First-principles data

film of hexagonal BaAgP(101̄2) on half-Heusler TaRuSb(110) / r2SCAN+rVV10 with HSE06 band edges / valence offset (film less substrate): 0.24 eV / conduction offset (film less substrate): -0.27 eV
defect chalcopyrite In₂HgTe₄ / G0W0 with spin-orbit coupling / calculated band gap: 1.2 eV; vs experimental value: band gap = 0.86 eV (defect chalcopyrite (uncertain), 298 K)
(101̄0) GaMgTm surface (P6̄2m), outermost layer Ga, subsurface Tm / r2SCAN meta-GGA / work function: 4.0 eV
FeMnNbSc (P4₂/mmc) / DFT (PBEsol) / volume: 14 Å³/atom